* PtNi2 in P-3m1: BEEF-vdW cell volume V (3 atoms) 39.10 Å³, volume per atom 13.03 Å³
* K2Mg(CO3)2 (potassium magnesium carbonate) in R-3m: r2SCAN meta-GGA volume of the conventional unit cell (hexagonal axes, 33 atoms) 394.0 Å³, volume per atom 11.94 Å³
* Ru2P2S in C2/m: r2SCAN+rVV10 cell volume V (Z = 4) 294.0 Å³
* Cs2ZnPdCl6 in Fm-3m: r2SCAN meta-GGA volume of the unit cell 1027 Å³, number of atoms in the cell 40, volume per atom 25.68 Å³
* Lu4N2Te2Se in C2/m: GGA-PBEsol unit-cell volume (Z = 2) 407.2 Å³
* SrCaFeSnO6 in F-43m: GGA-PBEsol unit cell volume (Z = 4) 477.1 Å³
* B2 MgAg: DFT-LDA volume of the unit cell 33.76 Å³, number of atoms in the cell 2
* RbIrF6 (rubidium hexafluoroiridate(V)) in R-3m: GGA-PBEsol unit cell volume (hexagonal axes, Z = 3) 401.1 Å³, volume per atom 16.71 Å³
* NpIr2 in R-3m: r2SCAN meta-GGA unit cell volume (hexagonal axes) 324.8 Å³, number of atoms in the cell 18
* Sr2ZrTiO6 in Pmm2: r2SCAN+rVV10 conventional cell volume 131.8 Å³, number of atoms in the cell 10
* Zr8NiPtGa2 in P422: GGA-PBEsol unit cell volume 231.2 Å³, number of atoms in the cell 12, volume per atom 19.27 Å³
* InOF in P21/c: PET-OMat-S (machine-learned potential) (remark: doubtful) cell volume V 158.3 Å³, number of formula units Z 4
* ZrSe2 (zirconium diselenide) in P-3m1: PBE+D3(BJ) cell volume V (Z = 1) 72.59 Å³
* CdZn2Se3 in P6_3mc: GGA-PBEsol unit cell volume (Z = 2) 290.3 Å³
* ScPtCdAl in F-43m: DFT-LDA cell volume V 267.4 Å³, number of atoms in the cell 16
* Ti2MoB2 in P4/mbm: r2SCAN meta-GGA volume of the unit cell (10 atoms) 114.5 Å³